r2SCAN+rVV10 run on RbIrH2Cl8 [P-1] finished: modulus of the Ir atomic spin moment with SO coupling = 0.70 μB
r²SCAN run on PtCdF6 [R-3] finished: r.m.s. amplitude of thermal vibration of Cd along the c-axis at T = 298 K = 0.115 Å, rms thermal displacement of Cd atoms normal to the c axis at 298 K = 0.133 Å, r.m.s. amplitude of thermal vibration of Pt along the c-axis at T = 298 K = 0.101 Å, rms thermal displacement of Pt atoms normal to the c axis at 298 K = 0.115 Å, r.m.s. amplitude of thermal vibration of F along the c-axis at T = 298 K = 0.154 Å, rms thermal displacement of F atoms normal to the c axis at 298 K = 0.150 Å
r2SCAN+rVV10 run on Cs3CeU2Te6 [C2/m] finished: electron band mass = 0.89 m_0
r2SCAN+rVV10 run on C15H20N2O3 [Cc] finished: energy above hull (E_hull) = 134 meV atom⁻¹, E_coh = 4.76 eV per atom, crystallographic density Dx = 1.35 g/cm^3
HSE06 run on lithium niobate-type magnesium titanate, +2% strain along [11-20], no Poisson relaxation finished: theoretical band gap = 5.06 eV; vs measured: unstrained MgTiO3 (geikielite, R-3): band gap 3.7 eV
r2SCAN+U run on NiAsO3 [P1] finished: TCW = -32 K
HSE06 run on Ga5PAs3Sb [Imm2] finished: enthalpy of formation = -0.40 eV per atom
r²SCAN run on Cu6TiGeSe8 [F-43m] finished: electron occupation of the 3d subshell per copper atom = 9.7, copper 3d band centre (filled states only, Fermi level at zero) = -2.19 eV, electron occupation of the 3d subshell per titanium atom = 2.6, titanium 3d band centre (filled states only, Fermi level at zero) = -2.23 eV, electron occupation of the 4s subshell per germanium atom = 1.4, germanium 4s band centre (filled states only, Fermi level at zero) = -9.66 eV
HISS+SOC run on CoIrTa [P6_3/mmc], (10-10) surface plane, 11.0 Å thick finished: work function = 3.57 eV
r2SCAN+rVV10 run on GaNi12Te20Cl3 [C2/m] finished: enthalpy of formation = -0.34 eV per atom
r²SCAN run on chlorine in an interstitial site at the interface of a NiSi2(111) film on Si(111) with type-B orientation, 0.49×10¹⁴ atoms/cm² (remark: another sort of site lies lower; an idealized interface; this method failed its lab check) finished: segregation energy from bulk Si = -0.89 eV, segregation energy from bulk NiSi2 = -3.79 eV, n-SBH shift relative to the undoped interface = -0.15 eV
r²SCAN run on RuTeSe [Pmn2_1] finished: crystallographic density Dx = 8.21 g/cm^3, signed distance to the hull of all other phases (positive above) = 24 meV atom⁻¹, E_coh = 4.14 eV per atom